Calculated properties

At the DFT-r2SCAN level, BaZn5 (Cmcm) shows a volume of 20 Å³/atom.